Formula	Space group	Method	Remark	Result
In1 Nb1 O8 Ta1 Y1	P2	MACE-MPA-0 (machine-learned potential)	-	conventional cell volume 154.6 Å³; number of atoms in the cell 12
Si2 Ta1 Ti1	Pmmm	PW91	-	conventional cell volume (4 atoms) 61.32 Å³
Cr1 La2 Ni1 O6	R-3	DFT (PBEsol)	-	conventional cell volume (hexagonal axes, Z = 3) 340.2 Å³
Ga9 La3 Rh4 Ru2	Cmmm	r2SCAN meta-GGA	-	conventional cell volume (36 atoms) 642.6 Å³
Bi1 Nb1 Ti1	P4/nmm	r2SCAN meta-GGA	-	conventional cell volume (Z = 2) 118.4 Å³
Cs2 Li3 Mn3 O8	F222	r²SCAN+U	-	conventional cell volume (Z = 4) 1296 Å³
Ga12 S1 Sb6 Sn3 Te2	Fmm2	MACE-MPA-0+D3(BJ) (machine-learned potential)	-	conventional cell volume (Z = 4) 2715 Å³
Ta6Mo	I4/mmm	PET-OMAD-S (machine-learned potential)	-	conventional cell volume 242.0 Å³; number of atoms in the cell 14
C2 Sc1 Tl1 Zn1	P-4m2	RPBE	-	conventional cell volume 91.82 Å³; number of atoms in the cell 5
P1 Pd4	I4₁/a	MACE-MPA-0 (machine-learned potential)	-	conventional cell volume 304.3 Å³; number of atoms in the cell 20
Cs2 Cu9 Se5 Te2	I4mm	DFT (PBE)	-	conventional cell volume (Z = 2) 790.6 Å³
Mg2HgZnO4	P4mm	DFT (PBE)	-	conventional cell volume 94.29 Å³; number of formula units Z 1; volume per atom 11.79 Å³
K3 O8 Ta2 Y1	P-3m1	r2SCAN meta-GGA	-	conventional cell volume (14 atoms) 245.4 Å³; volume per atom 17.53 Å³
N2 Ta1 Ti1	Cmc2₁	r2SCAN meta-GGA	-	conventional cell volume 163.9 Å³; number of atoms in the cell 16
LaFeNi8Ge4	I4/mcm	r2SCAN meta-GGA	-	conventional cell volume (Z = 4) 743.1 Å³
As1 Li3	P6/mmm	PET-OMAD-S+D3(BJ) (machine-learned potential)	-	conventional cell volume 80.13 Å³; number of formula units Z 1; volume per atom 20.03 Å³
Al2 Ga1 P3	Imm2	PET-OMat-S (machine-learned potential)	-	conventional cell volume 250.6 Å³; number of formula units Z 2; volume per atom 20.88 Å³
NiAs-type BaO	P63/mmc	r²SCAN+rVV10	-	conventional cell volume 80.88 Å³; number of atoms in the cell 4
CsRbMn2Cl6	P63/mmc	r²SCAN+U+rVV10	-	conventional cell volume 2136 Å³; number of atoms in the cell 80
Mn5 Pd1	P-62m	SevenNet-l3i5 (machine-learned potential)	-	conventional cell volume (Z = 1) 70.07 Å³
CsYAg8	C2/m	DFT (PBE)	-	conventional cell volume (20 atoms) 563.5 Å³
alpha-As	-	DFT-LDA	-	conventional cell volume (hexagonal axes, 6 atoms) 122.8 Å³; volume per atom 20.46 Å³
CsSc2PaS4	P-6m2	r2SCAN meta-GGA	-	conventional cell volume 179.5 Å³; number of atoms in the cell 8
ordered CuIn₀.₅Al₀.₅Se₂	I-4	HSE06 hybrid DFT	-	conventional cell volume 374.2 Å³; number of atoms in the cell 16; volume per atom 23.39 Å³
Hf1 Mo2 N4 Zr1	Pmm2	MACE-MPA-0 (machine-learned potential)	doubtful: it relaxed to a cell whose proportions differ from the given one's by over 8%	conventional cell volume 88.67 Å³; number of formula units Z 1
spinel Si₃N₄	-	revTPSS	-	conventional cell volume (56 atoms) 466.2 Å³
Al1 In2 S2 Te2	Cm	HISS	-	conventional cell volume (14 atoms) 351.7 Å³; volume per atom 25.12 Å³
IrAg2Zn6	C2/m	DFT (PBEsol)	-	conventional cell volume 256.7 Å³; number of atoms in the cell 18; volume per atom 14.26 Å³
Ba1 Cr1 O4	I4₁/a	HSE06 hybrid DFT	-	conventional cell volume 377.5 Å³; number of formula units Z 4; volume per atom 15.73 Å³
AuCuSn2	P-3m1	PET-OMAD-S (machine-learned potential)	-	conventional cell volume 81.10 Å³; number of formula units Z 1
Y3Ru4Sb	C2/m	r2SCAN meta-GGA	-	conventional cell volume (16 atoms) 297.4 Å³; volume per atom 18.59 Å³
Ag1 Mg2 Sc1	P4mm	PET-OMat-S (machine-learned potential)	-	conventional cell volume 84.66 Å³; number of atoms in the cell 4